{"formula": "beta-ZrNCl", "case": "at 1.5 gigapascals", "xc": "PBE+D3(BJ)", "wavenumber of the lowest-lying optical phonon at the Brillouin zone centre (negative if imaginary) [cm-1]": 127.5, "directionally averaged lattice thermal conductivity κL at 300 K [W/mK]": 13.47, "κL (⊥ c, 300 K) [W/mK]": 18.83, "c-axis κ_lat at 300 K [W/mK]": 2.752, "average lattice thermal conductivity of the isotopically pure crystal at 300 K [W/mK]": 14.26}